GeCl2Br2 (space group C2/c, #15) | rev-vdW-DF2 | conventional cell volume (20 atoms) 626.7 Å³